Within r²SCAN, HgMg3S2Se2 [Pmm2] is found to have a unit cell volume (8 atoms) of 201.7 Å³.
Ga₆AsBi₅ [C222] was studied in GGA-PBEsol, where its unit cell volume equals 720.2 Å³ and its number of atoms in the cell equals 24.
Within GGA-PBEsol, La₂CoTi₃O₁₀ [I4̄m2] is found to have a unit cell volume (Z = 2) of 385.1 Å³ and a volume per atom of 12.04 Å³.
AgHg₂InSe₄ [I4̄2m] was studied in r2SCAN+SOC, where its unit cell volume (16 atoms) equals 458.2 Å³.
Within PET-OMAD-S (machine-learned potential), V₄Re₃ [I4/mmm] is found to have a unit cell volume of 189.1 Å³ and a number of atoms in the cell of 14.
Within LDA, Rb₃LuBr₆ [R3̄] is found to have a unit cell volume (hexagonal axes, Z = 3) of 1088 Å³.
Within r2SCAN+rVV10, HgPbS₂ [Cm] is found to have a unit cell volume of 441.2 Å³, a number of atoms in the cell of 16 and a volume per atom of 27.57 Å³.
Pd₂Al [P6₃/mmc] was studied in MACE-MPA-0 (machine-learned potential), where its unit cell volume (6 atoms) equals 89.42 Å³.
Within r2SCAN+rVV10, Zn3MoN4 [Pmn21] is found to have a unit cell volume (Z = 2) of 191.9 Å³ and a volume per atom of 11.99 Å³.
Within MACE-MPA-0 (machine-learned potential), Hf₄Cr₂BN [P3̄m1] is found to have a unit cell volume (Z = 1) of 126.7 Å³ and a volume per atom of 15.84 Å³.
Within MACE-MPA-0 (machine-learned potential), CsAuSe [Cmcm] is found to have a unit cell volume of 465.8 Å³ and a number of formula units Z of 4.
Within WC, SrSe₂ [I4/mmm] is found to have a unit cell volume of 170.5 Å³ and a number of atoms in the cell of 6.
C₁₆H₁₂N₈O₂ [P1̄] was studied in rVV10, where its unit cell volume equals 362.6 Å³ and its number of atoms in the cell equals 38.
Within GGA-PBEsol, ScBN₂ [Pmn2₁] is found to have a unit cell volume of 68.94 Å³ and a number of formula units Z of 2.
PbBe₃O₄ [P6̄2c] was studied in GGA-PBE, where its unit cell volume equals 169.8 Å³ and its number of atoms in the cell equals 16.
Within GGA-PBEsol, Y₂Ag [P6̄2m] is found to have a unit cell volume of 236.6 Å³ and a number of atoms in the cell of 9.